First-principles data

compound & space group & case & theory & result \\
\hline
Ga$_{2}$Ir$_{3}$Ti & P4/mmm & at a pressure of 5 GPa & r2SCAN-L & electronic density of states near the Fermi level (within about 0.2 eV) 0.368 states/eV per atom \\
SnAlMo$_{4}$ & I422 & - & r²SCAN & electronic density of states near the Fermi level (within about 0.2 eV) 0.834 states/eV per atom; isotropic shear modulus μ (Hill approximation) 38.88 GPa; Young's modulus (Voigt–Reuss–Hill average) 108.4 GPa; C11 210.4 GPa; C12 196.0 GPa; C13 106.6 GPa \\
Pd$_{2}$LaSi & R$\bar{3}$m & fixed LaPd$_{2}$Ga cell & DFT-LDA & electronic density of states near the Fermi level (within about 0.2 eV) 0.575 states/eV per atom; mean carrier speed at the Fermi energy 5.199 10⁵ m/s \\
Ag5Al4 & Immm & +1.2% biaxial strain in the (010) plane & r²SCAN & electronic density of states near the Fermi level (within about 0.2 eV) 0.340 states/eV per atom; energy relative to the unstrained structure 0.691 meV per atom; average in-plane stress (tensile positive) 0.692 GPa \\
Ga$_{4}$N$_{2}$AsSb & Pmm2 & - & BEEF-vdW & electronic density of states near the Fermi level (within about 0.2 eV) 0.187 states/eV per atom \\
B2 MnNi & - & uniaxially strained by +4.5% along [111], zero transverse strain & HSE & electronic density of states near the Fermi level (within about 0.2 eV) 0.134 states/eV per atom; spin polarization ratio near the Fermi energy 99.83 %; highest spin moment of any atom 4.107 Bohr magnetons; energy relative to the unstrained structure 19.81 meV per atom; uniaxial stress (tension positive) 10.93 GPa \\
SnCuSb$_{2}$ & I$\bar{4}$2d & (001) biaxial strain, ε = -1.5% & r²SCAN & electronic density of states near the Fermi level (within about 0.2 eV) 0.502 states/eV per atom; energy relative to the unstrained structure 1.572 meV per atom; average in-plane stress (tensile positive) -0.581 GPa \\
MAX-phase GaZr$_{2}$C & - & - & r²SCAN & electronic density of states near the Fermi level (within about 0.2 eV) 0.322 states/eV per atom \\
ZrNiAuSi2 & I-4m2 & - & GGA-PBEsol & electronic density of states near the Fermi level (within about 0.2 eV) 0.358 states/eV per atom; isotropic shear modulus μ (Hill approximation) 64.91 GPa; Young's modulus (Voigt–Reuss–Hill average) 172.9 GPa; C11 229.1 GPa; C12 123.6 GPa; C13 143.6 GPa \\
IrBa$_{2}$O$_{4}$ & I4/mmm & (100) biaxial strain, ε = +0.8% & r2SCAN+SOC & electronic density of states near the Fermi level (within about 0.2 eV) 0.430 states/eV per atom \\
Zn$_{2}$Ca$_{3}$Eu & P4mm & - & LDA (VWN) & electronic density of states near the Fermi level (within about 0.2 eV) 1.049 states/eV per atom; spin polarization ratio near the Fermi energy 29.97 %; highest spin moment of any atom 6.794 Bohr magnetons \\
SnNi & P6$_{3}$/mmc & -0.75% [0001] uniaxial strain & LDA (VWN) & electronic density of states near the Fermi level (within about 0.2 eV) 0.521 states/eV per atom; mean carrier speed at the Fermi energy 7.080 10⁵ m/s \\